Calculated properties

At the PBE level, Cu3FeS8 (P2/m) shows a total magnetic moment per formula unit of 0.00 μB.
At the r²SCAN+rVV10 level, Zr$_3$Th$_2$Y$_4$O$_{14}$Br$_2$F$_2$ (P-3m1) shows a magnetic moment of 0.00 μB/formula unit.
At the LDA level, Ir$_3$CoMn$_4$Si$_4$ (Pm) (remark: another spin order may be lower) shows a net moment of 11.56 μB/formula unit.
At the r2SCAN level, LaAlSi2 (P-3m1) shows a magnetic moment of 0.00 μB/formula unit.
At the AK13 level, CoCaF$_5$ (C2/m) shows a total spin moment of 0.00 μB per formula unit.
At the r2SCAN level, CuPt$_3$NaK (R3m) shows a magnetic moment of 0.00 μB/formula unit.
At the LDA level, Ni$_4$Co$_3$Pt$_3$ (P3m1) (remark: another spin order may be lower) shows a M$_{tot}$ of 8.30 μB per formula unit.
At the r2SCAN level, Sn$_4$Co (I4$_1$/acd) shows a magnetic moment per formula unit of 0.00 μB.
At the r²SCAN+U+rVV10 level, SnMn$_7$Ba$_{16}$I$_{48}$ (P-1) (remark: the magnetic order is undecided) shows a magnetic moment of 5.00 μB/formula unit.
According to PBEsol, CrCoCuPb (F-43m) (remark: another spin order may be lower) has a magnetic moment per formula unit of 3.03 μB.
According to r2SCAN, YTe$_2$ (P4/nmm) has a magnetic moment per formula unit of 0.00 μB.
According to WC, CoPt2Pd (P4/mmm) has a magnetic moment of 2.78 μB per formula unit.
According to LDA, Ga$_2$Ni$_5$Fe (I4/mmm) (remark: another spin order may be lower) has a total magnetic moment of 3.80 μB per formula unit.
At the r²SCANh level, Li5MgMnN4 (Pmmn) (remark: the magnetic order is undecided) shows a total spin moment of 0.00 μB per formula unit.
According to r²SCAN+U, VCu$_2$Ra$_2$F$_{12}$ (P-1) has a M$_{tot}$ of 1.00 μB per formula unit.
At the r2SCAN level, perovskite URbO$_3$ shows a net magnetic moment of 0.00 μB per formula unit.
According to r2SCAN, Zn$_2$Pd$_3$TiH (Cmmm) has a magnetic moment of 0.00 μB per formula unit.
At the r2SCAN level, Si$_{39}$BC$_{39}$Sb (P1) shows a net moment per formula unit of 0.00 μB.
According to r2SCAN, LaGaN2 (Cmcm) has a M$_{tot}$ of 0.00 μB per formula unit.
At the r2SCAN level, Cr3MnSi4 (R3) shows a magnetic moment per formula unit of 5.87 μB.
According to r²SCAN+D4, SBrF$_6$B (Cm) has a net moment of 0.00 μB/formula unit.
At the r2SCAN level, Ba6Ir (Pnma) (remark: the magnetic order is undecided) shows a total magnetic moment per formula unit of 0.73 μB.
According to r²SCAN+rVV10, NbCu$_3$Te$_2$Se$_2$ (Cmm2) has a magnetic moment of 0.00 μB/formula unit.
At the r²SCAN+U level, Fe3CrO6 (R32) (remark: the magnetic order is undecided) shows a total magnetic moment of 4.0 μB per formula unit.
At the r2SCAN level, Bi$_2$AuNa$_2$ (C2/m) shows a total magnetic moment of 0.00 μB per formula unit.
According to r2SCAN, tetragonal WSi$_2$ has a net magnetic moment of 0.00 μB/formula unit.
According to r2SCAN, Mo$_2$NbC$_2$ (R-3m) has a net magnetic moment of 0.00 μB per formula unit.
According to r2SCAN, CeSc3(BO3)4 (R32) (remark: the magnetic order is undecided) has a net magnetic moment of 1.0 μB/formula unit.
According to r²SCAN+rVV10, Fe2RuTe3Se3 (Pmn21) has a total spin moment of 0.00 μB/formula unit.
At the PBEsol+SOC level, MoCuO$_4$-III (remark: not the ground state; doubtful) shows a total magnetic moment per formula unit of 0.00 μB.
At the r²SCAN+rVV10 level, PdTh (Pnma) shows a magnetic moment of 0.00 μB/formula unit.
According to HSE06, Cd$_2$Ge$_2$As$_3$P (C2) has a net moment per formula unit of 0.00 μB.